According to a learned potential, which relaxed it where DFT didn't, LuZrPd2 in P4/nmm, #129 has a volume, as a learned potential alone relaxes it of 19.03 Å³ per atom, a formation energy, as a learned potential alone relaxes it of -0.817 eV per atom and an energy above rivals, as a learned potential alone relaxes it of 13 meV per atom.